hexagonal Cu3BrCl3 (P6_3/m) by r2SCAN+U+rVV10 -> formation energy relative to the convex hull 51 meV/atom, total DOS at the Fermi energy 0.73 per eV per atom, bare electronic specific heat coefficient γ 11.97 mJ/(mol K²), ρ 3.68 g cm⁻³
trigonal NiSe (nickel monoselenide) (P-3m1) by r2SCAN+rVV10 -> formation energy relative to the convex hull 87 meV/atom, cohesive energy Ec 4.08 eV/atom, total DOS at the Fermi energy 0.85 per eV per atom, bare electronic specific heat coefficient γ 4.00 mJ/(mol K²), ρ 6.20 g cm⁻³ [experiment: NiSe (phase not stated): cohesive energy = 728 kJ/mol (heats of formation); NiSe (γ, millerite type, R3m): density = 7.114 g/cm³ (powder, X-ray)]
orthorhombic Hf3AuN (Cmcm) by r2SCAN -> formation energy relative to the convex hull 0.0 meV/atom, cohesive energy Ec 6.58 eV/atom, total DOS at the Fermi energy 0.53 per eV per atom, bare electronic specific heat coefficient γ 6.25 mJ/(mol K²), ρ 14.72 g cm⁻³, formation energy with SOC -1.144 eV/atom
Sc5Ga6Al (Immm) by r2SCAN -> formation energy relative to the convex hull 105 meV/atom, cohesive energy Ec 3.96 eV/atom, total DOS at the Fermi energy 0.47 per eV per atom, bare electronic specific heat coefficient γ 13.4 mJ/(mol K²), ρ 5.10 g cm⁻³
tetragonal Sr2PdAlO6 (I4/m) by r2SCAN -> formation energy relative to the convex hull 65 meV/atom, cohesive energy Ec 5.06 eV/atom, total DOS at the Fermi energy 0.48 per eV per atom, bare electronic specific heat coefficient γ 11.4 mJ/(mol K²), ρ 5.85 g cm⁻³
orthorhombic Mo3Fe (Cmmm) by r2SCAN -> formation energy relative to the convex hull 83 meV/atom, cohesive energy Ec 5.31 eV/atom, total DOS at the Fermi energy 0.56 per eV per atom, bare electronic specific heat coefficient γ 5.24 mJ/(mol K²), ρ 9.67 g cm⁻³
hexagonal Y3Rh2AuIn3 (P-62m) by r2SCAN -> formation energy relative to the convex hull 43 meV/atom, cohesive energy Ec 4.58 eV/atom, total DOS at the Fermi energy 0.70 per eV per atom, bare electronic specific heat coefficient γ 14.85 mJ/(mol K²), ρ 8.61 g cm⁻³, formation energy with SOC -0.826 eV/atom
V5Si3 (P63/mcm) by r2SCAN -> formation energy relative to the convex hull 45 meV/atom, cohesive energy Ec 5.25 eV/atom, total DOS at the Fermi energy 0.56 per eV per atom, bare electronic specific heat coefficient γ 10.48 mJ/(mol K²), ρ 5.36 g cm⁻³ [experiment: density = 5.27 g/cm³ (hexagonal, Mn5Si3 type, phase marked (C) in the table)]